We ran r2SCAN+rVV10 on ordered CsLaTe0.5S1.5 (P3m1, #156) and found that its shortest La–S distance is 2.92 Å, its shortest La–Te distance is 3.20 Å and its shortest Cs–S distance is 3.53 Å.